ZnInGaO4 [R3m], Er on In's site; DD-RSH-CAM; zero-phonon energy for electron capture at a centre of charge +1 3.41 eV; lattice reorganization energy λ (e⁻ capture, initial q = +1) 1.32 eV; mean phonon energy E_ph for capture of an electron by the +1 charge state 41 meV; lower limit of the Huang-Rhys parameter for electron capture at q = +1 32.5; classical barrier for nonradiative electron capture in the +1 charge state 0.82 eV; PL peak position for radiative electron capture by the +1 charge state 2.08 eV
Mg2B24C [P-4n2], Al on C's site; r2SCAN with HSE06 band edges (remark: further charges may be stable); zero-phonon line (ZPL) for hole capture at q = -1 1.73 eV; lattice reorganization energy λ (h⁺ capture, initial q = -1) 0.32 eV; average vibrational quantum for hole capture by a center of charge -1 72 meV; lower limit of the Huang-Rhys parameter for hole capture at q = -1 4.4; classical hole capture barrier from the configuration coordinate diagram (initial charge -1) 1.56 eV; E_em (radiative h⁺ capture, initial charge -1) 1.41 eV
BiInS2Te [P21/m], Bi_In center; r2SCAN+rVV10 with HSE06 band edges (remark: further charges may be stable); zero-phonon line (ZPL) for hole capture at q = +1 0.90 eV; lattice reorganization energy λ (h⁺ capture, initial q = +1) 0.74 eV; average vibrational quantum for hole capture by a center of charge +1 13 meV; lower limit of the Huang-Rhys parameter for hole capture at q = +1 55.2; classical hole capture barrier from the configuration coordinate diagram (initial charge +1) 0.01 eV
FrO8ScSe2 [P-3], V_O center, site 2d at 1/3 2/3 0.13; r2SCAN with HSE06 band edges (remark: further charges may be stable); zero-phonon energy for electron capture at a centre of charge +1 4.72 eV; lattice reorganization energy λ (e⁻ capture, initial q = +1) 1.52 eV; mean phonon energy E_ph for capture of an electron by the +1 charge state 56 meV; classical barrier for nonradiative electron capture in the +1 charge state 1.68 eV; PL peak position for radiative electron capture by the +1 charge state 3.20 eV; photoluminescence linewidth at 300 K for recombination of a conduction-band electron with the defect in charge state +1 0.77 eV
CuSe2Y [C2/m], Ni_Cu center; r2SCAN with HSE06 band edges; zero-phonon line (ZPL) for hole capture at q = -1 1.14 eV; lattice reorganization energy λ (h⁺ capture, initial q = -1) 0.23 eV; average vibrational quantum for hole capture by a center of charge -1 21 meV; lower limit of the Huang-Rhys parameter for hole capture at q = -1 11.2; classical hole capture barrier from the configuration coordinate diagram (initial charge -1) 0.88 eV; E_em (radiative h⁺ capture, initial charge -1) 0.90 eV
tristrontium tungstate [R-3], Li_Sr center; r2SCAN with HSE06 band edges; zero-phonon energy for electron capture at a centre of charge 0 3.14 eV; lattice reorganization energy λ (e⁻ capture, initial q = 0) 1.38 eV; mean phonon energy E_ph for capture of an electron by the 0 charge state 54 meV; lower limit of the Huang-Rhys parameter for electron capture at q = 0 25.7; classical barrier for nonradiative electron capture in the 0 charge state 0.57 eV; PL peak position for radiative electron capture by the 0 charge state 1.76 eV
Na2O7Sb4 [C2/c], Sn_Sb center, site 8f at 0.14 0.25 0.68; r2SCAN with HSE06 band edges; zero-phonon energy for electron capture at a centre of charge 0 2.63 eV; lattice reorganization energy λ (e⁻ capture, initial q = 0) 1.14 eV; mean phonon energy E_ph for capture of an electron by the 0 charge state 50 meV; lower limit of the Huang-Rhys parameter for electron capture at q = 0 22.7; classical barrier for nonradiative electron capture in the 0 charge state 0.49 eV; PL peak position for radiative electron capture by the 0 charge state 1.49 eV
MgBeSe2 [I-42d], N on Se's site; r2SCAN with HSE06 band edges (remark: further charges may be stable); zero-phonon energy for electron capture at a centre of charge 0 2.78 eV; lattice reorganization energy λ (e⁻ capture, initial q = 0) 0.88 eV; mean phonon energy E_ph for capture of an electron by the 0 charge state 29 meV; lower limit of the Huang-Rhys parameter for electron capture at q = 0 30.0; classical barrier for nonradiative electron capture in the 0 charge state 1.03 eV; PL peak position for radiative electron capture by the 0 charge state 1.90 eV
BeGeP2 [I-42d], interstitial P; r2SCAN with HSE06 band edges; zero-phonon line (ZPL) for hole capture at q = 0 0.92 eV; lattice reorganization energy λ (h⁺ capture, initial q = 0) 0.74 eV
ZnSnF6 [R-3], Al on Sn's site; r2SCAN with HSE06 band edges (remark: further charges may be stable); zero-phonon energy for electron capture at a centre of charge 0 3.84 eV; lattice reorganization energy λ (e⁻ capture, initial q = 0) 2.53 eV; mean phonon energy E_ph for capture of an electron by the 0 charge state 54 meV; lower limit of the Huang-Rhys parameter for electron capture at q = 0 46.9; classical barrier for nonradiative electron capture in the 0 charge state 0.17 eV; PL peak position for radiative electron capture by the 0 charge state 1.30 eV
CZSiS (Cu2ZnSiS4) [Pmn2_1, No. 31], Tm incorporated on the Cu sublattice; r2SCAN with HSE06 band edges; zero-phonon line (ZPL) for hole capture at q = 0 1.46 eV; lattice reorganization energy λ (h⁺ capture, initial q = 0) 0.70 eV; average vibrational quantum for hole capture by a center of charge 0 31 meV; lower limit of the Huang-Rhys parameter for hole capture at q = 0 22.9; classical hole capture barrier from the configuration coordinate diagram (initial charge 0) 0.20 eV; E_em (radiative h⁺ capture, initial charge 0) 0.76 eV
Zn2SiO4 [I-42d], Si vacancy; r2SCAN with HSE06 band edges; zero-phonon energy for electron capture at a centre of charge +1 2.58 eV; lattice reorganization energy λ (e⁻ capture, initial q = +1) 1.26 eV; mean phonon energy E_ph for capture of an electron by the +1 charge state 49 meV; lower limit of the Huang-Rhys parameter for electron capture at q = +1 25.5; classical barrier for nonradiative electron capture in the +1 charge state 0.34 eV; PL peak position for radiative electron capture by the +1 charge state 1.32 eV